Simulation summary

According to r²SCAN, Tl in Im-3m has a unit cell volume (2 atoms) of 60.18 Å³.

According to r²SCAN+rVV10, V5Cr3 in R32 has a unit cell volume (hexagonal axes) of 302.4 Å³, a number of formula units Z of 3 and a volume per atom of 12.60 Å³.